crystal & space group & system & theory & remark & result \\
\hline
ScTi3O6 & C2 & - & r²SCAN+U & - & calculated density 4.11 g/cm3; energy relative to competing phases 16 meV per atom \\
Al2Cs4O5 & Pnma, no. 62 & - & r²SCAN & - & calculated density 4.76 g/cm3; energy relative to competing phases 26 meV per atom; cohesive energy 4.51 eV per atom \\
LiBeSb & P63mc & - & r²SCAN+rVV10 & - & calculated density 4.54 g/cm3; energy relative to competing phases 14 meV per atom; cohesive energy 3.09 eV per atom \\
melt-quenched amorphous Si22.7Y7.3Ta4.9O57.9N7.2 & - & - & a learned potential & - & mass density (ρ) 3.753 g/cm3; atomic density 70.600 atoms/nm³; mean coordination of the cations 4.671 \\
melt-quenched amorphous Zn31.2Sn8In5.4O55.4 & - & - & r²SCAN+rVV10 & a learned potential made the glass & mass density (ρ) 6.074 g/cm3; E 104.980 GPa; average cation coordination 4.687; average bond length 2.034 angstrom; formation energy E_f -1.635 eV per atom \\
OS2SbY & P4/nmm, no. 129 & - & rev-vdW-DF2 & - & calculated density 4.75 g/cm3; energy relative to competing phases 37 meV per atom \\
melt-quenched amorphous Al19.6Y9.4Zr7.1Ba3.1O60.8 & - & - & r²SCAN+rVV10 & a learned potential made the glass & mass density (ρ) 4.377 g/cm3; E 114.785 GPa; average cation coordination 5.536; average bond length 2.138 angstrom; formation energy E_f -3.482 eV per atom \\
BiCo2In2Ni2Sb & Pm, no. 6 & 1/1 superlattice & r²SCAN & - & calculated density 9.488 g/cm3; mean nearest-neighbour distance 2.567 angstrom; lattice constant a 5.171 angstrom; unit cell dimension b 3.920 angstrom; c 6.870 angstrom; angle β between the conventional lattice vectors a and c 90.05 deg \\
melt-quenched amorphous Al20.5Li10.3Si5.3P4.9O58.9 & - & - & r²SCAN+rVV10 & a learned potential made the glass & mass density (ρ) 2.779 g/cm3; E 110.587 GPa; average cation coordination 4.262; average bond length 1.803 angstrom; formation energy E_f -2.960 eV per atom \\
O6Ta3Zr & R-3, no. 148 & - & r²SCAN & - & calculated density 8.666 g/cm3; mean nearest-neighbour distance 2.051 angstrom; lattice constant a 8.160 angstrom; c 14.55 angstrom; average nearest-neighbor distance around Ta (CN = 5) 2.139 angstrom \\
Na2V3O7 & P-3 & - & r²SCAN+U & - & calculated density 3.18 g/cm3; energy relative to competing phases 13 meV per atom \\
melt-quenched amorphous Sn23.6In7.6Zn5.1O63.7 & - & - & r²SCAN+rVV10 & a learned potential made the glass & mass density (ρ) 6.504 g/cm3; E 120.210 GPa; average cation coordination 5.609; average bond length 2.076 angstrom; formation energy E_f -1.737 eV per atom \\
melt-quenched amorphous Zr15.4Y9.8Hf5.2Si4.5O65 & - & - & r²SCAN+rVV10 & a learned potential made the glass & mass density (ρ) 5.621 g/cm3; E 123.070 GPa; average cation coordination 6.127; average bond length 2.140 angstrom; formation energy E_f -3.648 eV per atom \\
BeO2Zn & Pna21, no. 33 & - & r²SCAN & - & calculated density 4.91 g/cm3; energy relative to competing phases 27 meV per atom; cohesive energy 5.02 eV per atom \\
AgRb2S4V & Fddd, no. 70 & - & r²SCAN & - & calculated density 3.33 g/cm3; energy relative to competing phases -30 meV per atom; cohesive energy 3.74 eV per atom \\
orthorhombic Nd2O5Ti & - & - & r²SCANh & - & calculated density 5.86 g/cm3; energy relative to competing phases -25 meV per atom \\
V4SiC2 & Cmcm & - & r²SCAN & - & calculated density 5.59 g/cm3; energy relative to competing phases 54 meV per atom; cohesive energy 6.12 eV per atom; electronic density of states at the Fermi level N(EF) 0.53 per eV per atom \\
HNaO8P2Ti & Pc, no. 7 & - & r²SCAN+U & - & calculated density 2.98 g/cm3 \\
orthorhombic holmium cobaltite & - & - & r²SCAN & - & calculated density 8.95 g/cm3; energy relative to competing phases -22 meV per atom \\
Sr2RuTaO6 & P4/mmm & - & r²SCAN & - & calculated density 7.22 g/cm3; energy relative to competing phases 49 meV per atom; cohesive energy 6.21 eV per atom; electronic density of states at the Fermi level N(EF) 0.18 per eV per atom \\
Pb2Se3TeZn2 & Pm, no. 6 & - & r²SCAN & - & calculated density 6.540 g/cm3; mean nearest-neighbour distance 2.590 angstrom; lattice constant a 7.274 angstrom; unit cell dimension b 4.204 angstrom; c 7.929 angstrom; angle β between the conventional lattice vectors a and c 107.7 deg \\
BTa4Te8 & Pbam, no. 55 & - & r²SCAN+rVV10 & - & calculated density 8.53 g/cm3; energy relative to competing phases -23 meV per atom; cohesive energy 5.07 eV per atom; electronic density of states at the Fermi level N(EF) 0.25 per eV per atom \\
melt-quenched amorphous Hf27.7Zr3.4Al2.7O66.2 & - & - & r²SCAN+rVV10 & a learned potential made the glass & mass density (ρ) 8.727 g/cm3; E 142.613 GPa; average cation coordination 6.351; average bond length 2.095 angstrom; formation energy E_f -3.677 eV per atom \\
AgAu2Cu & P4/mmm, no. 123 & - & LDA & - & calculated density 15.64 g/cm3; energy relative to competing phases -3 meV per atom; electronic density of states at the Fermi level N(EF) 0.27 per eV per atom \\
Be5PtTe6 & P-4m2, no. 115 & - & r²SCAN & - & calculated density 5.98 g/cm3; energy relative to competing phases 41 meV per atom; cohesive energy 3.63 eV per atom \\
Ba2N2Th & R-3m, no. 166 & - & r²SCAN+U & - & calculated density 6.76 g/cm3; energy relative to competing phases 58 meV per atom; electronic density of states at the Fermi level N(EF) 0.52 per eV per atom \\
AgAlSe3SiTe & P1, no. 1 & - & r²SCAN & - & calculated density 4.734 g/cm3; mean nearest-neighbour distance 2.399 angstrom; lattice constant a 5.847 angstrom; unit cell dimension b 6.011 angstrom; c 6.635 angstrom; average nearest-neighbor distance around Te (CN = 3) 2.637 angstrom \\
melt-quenched amorphous antimony-selenium-sulfur (31 at.% Sb, 56 at.% Se and 13 at.% S) & - & - & r²SCAN+rVV10 & a learned potential made the glass & mass density (ρ) 4.88 g/cm3 \\
LaLuO6Te & P212121, no. 19 & - & r²SCAN & - & calculated density 7.07 g/cm3; energy relative to competing phases -9 meV per atom; cohesive energy 5.82 eV per atom \\
GeS4Se4V4 & F-43m, no. 216 & - & r²SCAN & - & calculated density 4.58 g/cm3; energy relative to competing phases 9 meV per atom; cohesive energy 4.39 eV per atom \\
AlIn2N3 & Fmm2, no. 42 & - & GGA-PBEsol & - & calculated density 7.171 g/cm3; mean nearest-neighbour distance 2.058 angstrom; lattice constant a 4.454 angstrom; unit cell dimension b 13.18 angstrom; c 4.714 angstrom; mean radius of the first coordination shell around the nitrogen site 2.415 angstrom \\
Al2Ni2O5 & P-3, no. 147 & - & r²SCAN+U & - & calculated density 5.20 g/cm3; energy relative to competing phases 80 meV per atom \\